## magnesium zinc tungsten oxide (MgZn2WO6) [R3]
r²SCAN with spin–orbit coupling results
SOC-induced valence-band spin splitting: 16 meV
conduction-band spin splitting: 14 meV
conduction-band spin-splitting coefficient α: 0.22 eV Å

## rubidium niobium vanadium chloride (Rb2Nb6VCl18) [R-3]
r²SCAN+U results
square root of the c-axis mean-square displacement (MSD) of Rb at 298 K: 0.151 Å
rms vibrational amplitude of rubidium in a direction perpendicular to c at 298 K: 0.172 Å
square root of the c-axis mean-square displacement (MSD) of Nb at 298 K: 0.083 Å
rms vibrational amplitude of niobium in a direction perpendicular to c at 298 K: 0.085 Å
square root of the c-axis mean-square displacement (MSD) of V at 298 K: 0.094 Å
rms vibrational amplitude of vanadium in a direction perpendicular to c at 298 K: 0.096 Å

## CaAlPO [Pmc21]
DFT (r2SCAN) results
remark: elastically unstable
elastic stiffness C44: 42.1 GPa
elastic stiffness C55: 27.6 GPa
elastic stiffness C66: -13.9 GPa

## Ag3Sc3TiSe8 [R-3m]
DFT (r2SCAN) results
frequency of the strongest IR mode: 176 cm⁻¹
infrared intensity I_IR of the strongest IR-active phonon: 2993 km/mol
total infrared intensity: 8449 km/mol
ω_LO,max: 288 cm⁻¹

## thallium actinium bismuth sulfide (Tl3Ac2BiS6) [C2/m]
r²SCAN+rVV10 results
⟨q_Bader⟩(Tl): 0.59 e
⟨q_Bader⟩(Bi): 1.36 e
⟨q_Bader⟩(Ac): 2.05 e
⟨q_Bader⟩(S): -1.21 e

## ordered GeTe0.75S0.25 [P2/c]
r²SCAN with spin–orbit coupling results
remark: The undoped crystal's own electrons and holes change the coefficient by 10 μV/K or more up to 10¹⁸ per cm³ at 600 K and up to 10¹⁹ at 900 K, and the second set's often at heavier doping and lower temperature too. Those values hang on the gap, and on giving electrons and holes the same relaxation time. r2SCAN usually makes a gap too narrow. HSE06 gives these bands a gap of 0.65 eV
300 K intrinsic carrier concentration: 3.4e+15 per cm³
600 K intrinsic carrier concentration: 7.5e+17 per cm³
900 K intrinsic carrier concentration: 8e+18 per cm³

## BaAgAuGeS4 [C2]
r²SCAN+rVV10 results
gravimetric heat capacity at constant volume (298 K): 0.286 J g⁻¹ K⁻¹

## Pt-Cu-In compound Pt2CuIn [P4/mmm]
DFT (r2SCAN) results
PDOS(E_F) of platinum 5d orbitals per eV per atom of Pt: 0.22
PDOS(E_F) of copper 3d orbitals per eV per atom of Cu: 0.12
PDOS(E_F) of indium 5s orbitals per eV per atom of In: 0.087
PDOS(E_F) of indium 5p orbitals per eV per atom of In: 0.21

## rubidium gadolinium titanium oxide (RbGdTi2O6) [Cmc21]
DFT (r2SCAN) results
lowest optical phonon frequency at Γ: 84 cm⁻¹

## SrEu(CN2)Br2 [Cm]
DFT (r2SCAN) results
magnetisation μ_0M: 0.51 T

## MnGeTeO6 [P-31c]
r²SCAN+U results
vibrational free energy F_vib at T = 50 K: 75 meV atom⁻¹
vibrational free energy F_vib at T = 100 K: 74 meV atom⁻¹
vibrational free energy F_vib at T = 200 K: 67 meV atom⁻¹
vibrational free energy F_vib at T = 298 K: 53 meV atom⁻¹
vibrational free energy F_vib at T = 600 K: -23 meV atom⁻¹
vibrational free energy F_vib at T = 1000 K: -179 meV atom⁻¹

## LiBiF6 (lithium hexafluorobismuthate) [R-3], 300 K
DFT (r2SCAN) results
a-axis κ_ph within one 100 nm crystallite: 1.5 W/(m K)
intragrain lattice thermal conductivity along b for a grain size of 100 nm: 1.5 W/(m K)
intragrain lattice thermal conductivity along c for a grain size of 100 nm: 1.6 W/(m K)

## Bi2O2S (bismuth oxysulfide) [I4/mmm]
r²SCAN+rVV10 results
density: 9.16 g/cc
energy above the convex hull of competing phases: -45 meV atom⁻¹
E_coh per atom: 3.89 eV atom⁻¹

## Ag2Au4Al [Cmmm]
DFT (r2SCAN) results
free-carrier plasma frequency: 6.71 eV
rms Fermi velocity ⟨v_F²⟩^(1/2): 11.0 ×10⁵ m/s
bulk resistivity × electron mean free path: 12.7 ×10⁻¹⁶ Ω m²
ħω_p,min: 5.94 eV
ħω_p (max): 7.16 eV
product of resistivity and electron mean free path along the most favourable axis: 10.8 ×10⁻¹⁶ Ω m²

## anti-CdI2-type dititanium oxide, isolated Co impurity
DFT (r2SCAN) results
remark: it replaces Ti; with a chemical potential of -0.33 eV for the replaced atom
enthalpy of solution from the pure element: 1.95 eV

## Hf-W-Ga compound Hf2WGa2 [P4/mbm], (100) facet, thickness t = 13.8 Å
DFT (PBEsol) results
DOS within ~0.2 eV of E_F: 0.864 states/eV per atom

## Cu2MgTiSe4 [I-42m]
HSE06 with spin–orbit coupling results
a-axis Seebeck coefficient α_a (undoped, T = 900 K): 112 μV K⁻¹
undoped thermopower at 900 K with ∇T along c: -333 μV K⁻¹

## Zr4GeSSe9 [Cm]
PET-OMat-S (machine-learned potential) results
remark: doubtful: it includes the strain energy of another functional's geometry
heat of formation: -1.09 eV atom⁻¹

## AuBi2Sb2 [C2/m]
r²SCAN+rVV10 results
σ_abs/V for a small spherical nanoparticle in water at λ = 400–700 nm: 5.1 μm²/μm³
σ_abs/V for a small spherical nanoparticle in water at λ = 700–1350 nm: 0.92 μm²/μm³

## thallium yttrium cobalt chloride (TlYCo2Cl8) [R-3]
r²SCAN+U+rVV10 results
magnetic moment per atom: 0.00 μB/atom

## V2Ir3 [I4/mmm]
DFT (PBEsol) results
heat of formation: -0.21 eV atom⁻¹

## NaNb2WO8 [P-1]
r²SCAN+U results
electron m* at 15° relative to [110]: 0.59 m_0
m_e* (13° from [001]): 1.1 m_0
electron m* at 11° relative to [1−10]: 3.8 m_0

## VTe2 (vanadium ditelluride) [C2/m]
r²SCAN+rVV10 results
elastic stiffness C46: 6.3 GPa

## praseodymium neodymium promethium nitride (PrNd2Pm3N6) [C2/m]
hybrid DFT (HSE06) results
remark: 4f levels left out
calculated E_g: 0.58 eV